Computed values

crystal & space group & lab value & functional & result \\
\hline
BaPdSn$_{2}$ & R$\bar{3}$m, #166 & - & r2SCAN meta-GGA & shear modulus μ 27.1 GPa; Young's modulus 69.7 GPa; Poisson ratio 0.29; ρ 6.94 g/cm^3; modulus of hydrostatic compression 52.9 GPa; universal anisotropy index A^U 2.0 \\
Er2O2S & P-3m1 & density 8.16 g/cm³ (X-ray) & r2SCAN meta-GGA & shear modulus μ 76.2 GPa; Young's modulus 193 GPa; Poisson ratio 0.26; ρ 8.38 g/cm^3; modulus of hydrostatic compression 137 GPa; universal anisotropy index A^U 0.12 \\
Mg$_{2}$NiO$_{3}$ & P6$_{3}$/mmc, #194 & - & r2SCAN+U & shear modulus μ 119 GPa; Young's modulus 293 GPa \\
ThNbC$_{2}$ & R$\bar{3}$m, #166 & - & r2SCAN meta-GGA & shear modulus μ 137 GPa; Young's modulus 336 GPa \\
Ba2Pd2Al3 & C2/m & - & r2SCAN meta-GGA & shear modulus μ 24.9 GPa; Young's modulus 65.2 GPa; Poisson ratio 0.31; ρ 5.52 g/cm^3; modulus of hydrostatic compression 57.1 GPa; universal anisotropy index A^U 2.0 \\
Mn$_{3}$Cr(PO$_{4}$)$_{6}$ & R3, #146 & - & r2SCAN+U & shear modulus μ 54.5 GPa; Young's modulus 132 GPa; Poisson ratio 0.21; ρ 3.24 g/cm^3; modulus of hydrostatic compression 74.9 GPa; universal anisotropy index A^U 0.37 \\
Sr2BN2Cl & Pnma & - & r2SCAN meta-GGA & shear modulus μ 19.9 GPa; Young's modulus 53 GPa \\
Sr$_{4}$Zn$_{3}$Al & Pmm2, #25 & - & r2SCAN meta-GGA & shear modulus μ 12.7 GPa; Young's modulus 33.0 GPa; Poisson ratio 0.30; ρ 3.74 g/cm^3; modulus of hydrostatic compression 27.6 GPa; universal anisotropy index A^U 0.89 \\